Computed values

Mg2MnPd3 (P-3m1) was studied in SevenNet-l3i5 (machine-learned potential) (remark: not the ground state), where its conventional cell volume (12 atoms) equals 189.7 Å³ and its volume per atom equals 15.81 Å³. Ti3CN2 (C2/m) was studied in r2SCAN, where its cell volume V equals 232.3 Å³ and its number of atoms in the cell equals 24. Zr3BeSiB4 (P-6) was studied in r2SCAN, where its unit cell volume equals 104.8 Å³ and its number of formula units Z equals 1. Zn4Se3Te (R3m) was studied in BEEF-vdW, where its cell volume (hexagonal axes) equals 614.1 Å³ and its number of formula units Z equals 3. InTiZnGa (Pmmm) was studied in r2SCAN, where its volume of the unit cell (Z = 1) equals 66.87 Å³ and its volume per atom equals 16.72 Å³. ScSe2 (C2/m) was studied in r2SCAN, where its unit cell volume (Z = 4) equals 293.5 Å³. Within PBEsol+U, Ba2TiMnO6 (Fm-3m) (remark: not the ground state) is found to have a volume of the unit cell of 492.3 Å³ and a number of atoms in the cell of 40. CuPt-ordered InAlP2 (R3m) was studied in PET-OMAD-S (machine-learned potential), where its unit-cell volume (hexagonal axes) equals 273.9 Å³, its number of formula units Z equals 3 and its volume per atom equals 22.82 Å³. Within rev-vdW-DF2, Se (C2/m) is found to have a volume of the unit cell (16 atoms) of 456.0 Å³. Within LAK, SrPtSn3 (I4mm) is found to have a cell volume V of 274.9 Å³ and a number of formula units Z of 2. Within HSE06, K2CdSnTeSeS2 (Cm) is found to have a conventional cell volume of 477.4 Å³, a number of atoms in the cell of 16 and a volume per atom of 29.84 Å³. 2H-SiC was studied in LDA, where its unit cell volume (4 atoms) equals 40.55 Å³ and its volume per atom equals 10.14 Å³. Li2RhO2F (P-3m1) was studied in HSE06, where its conventional cell volume (6 atoms) equals 54.38 Å³ and its volume per atom equals 9.064 Å³. CaRuSb2Te6 (P2/m) was studied in r2SCAN, where its conventional cell volume equals 2559 Å³ and its number of atoms in the cell equals 80. CoIrNiAl (Pmmm) was studied in PBEsol, where its cell volume V (Z = 1) equals 47.94 Å³. Within PBEsol, Ti2NbMoSi4 (Pmmm) is found to have a unit cell volume of 115.9 Å³ and a number of formula units Z of 1. SrGaB2S5O (P1) was studied in PBEsol, where its volume of the conventional unit cell (10 atoms) equals 185.6 Å³. In5AgS8 (F-43m) was studied in HSE06, where its unit-cell volume (56 atoms) equals 1286 Å³ and its volume per atom equals 22.97 Å³. Within r2SCAN, NaCo4S4 (I4/m) is found to have a unit cell volume of 320.2 Å³ and a number of atoms in the cell of 18. ordered GeSb0.5P1.5 (Pnma) was studied in r2SCANh, where its cell volume V equals 600.0 Å³ and its number of atoms in the cell equals 24. Within r2SCAN, NbMoBe4 (F-43m) is found to have a unit cell volume (Z = 4) of 264.0 Å³. Zn2GeSiAs4 (I-4) was studied in HSE06, where its unit cell volume equals 355.2 Å³ and its number of formula units Z equals 2. SrBaZr2O6 (P4/mmm) was studied in MACE-MPA-0 (machine-learned potential), where its unit cell volume equals 151.0 Å³ and its number of formula units Z equals 1. Within PBEsol, SnGeSi8 (Cm) is found to have a volume of the unit cell of 429.8 Å³ and a number of formula units Z of 2.